First-principles data

Compound & Symmetry & Theory & Result \\
\hline
monoclinic Fe2Al & C2/m, #12 & r²SCAN & nearest neighbours (Fe–Fe) 2.47 Å; nearest neighbours (Fe–Al) 2.55 Å \\
tetragonal YMnCoGe2 & I-4m2, #119 & r²SCAN & nearest neighbours (Co–Ge) 2.42 Å; nearest neighbours (Mn–Ge) 2.42 Å; nearest neighbours (Y–Ge) 3.09 Å \\